Simulation summary

Calculations on In3GaTeSe3 in P3m1 with PBE+D3(BJ) yield a unit-cell volume of 238.4 Å³ and a number of formula units Z of 1.

Calculations on Mo2N in Fd-3m with r2SCAN meta-GGA yield a conventional cell volume of 575.0 Å³ and a number of atoms in the cell of 48.